At the r²SCAN+rVV10 level, SiH2 (P21/m) shows a calculated Eg of 3.74 eV.